First-principles data

1. NaLiTe in P63/mmc: r2SCAN+rVV10 density 3.59 g cm⁻³, cohesive energy of the solid 2.87 eV per atom
2. hexagonal Zr$_{3}$MoN$_{4}$ in P$\bar{6}$m2: DFT (PBEsol) density 7.869 g cm⁻³, mean distance to the closest neighbouring atom 2.217 angstrom, lattice parameter a 3.078 angstrom, cell length c 10.95 angstrom, average Zr-site bond length (6 nearest neighbors) 2.265 angstrom
3. NaPdZr2F11 in C2/m: r2SCAN meta-GGA density 3.85 g cm⁻³, energy above the convex hull of competing phases 11 meV atom⁻¹, cohesive energy of the solid 5.14 eV per atom
4. hexagonal MnRuP in P$\bar{6}$2m: DFT (PBE) density 7.84 g cm⁻³, energy above the convex hull of competing phases 15 meV atom⁻¹, cohesive energy of the solid 5.20 eV per atom, density of states at the Fermi level 0.61 per eV per atom